Calculated properties

| formula | symmetry | method | cell volume (Z = 2) [Å³] |
|---|---|---|---|
| hexagonal IrAl3 | P63/mmc | r2SCAN-L | 122.2 |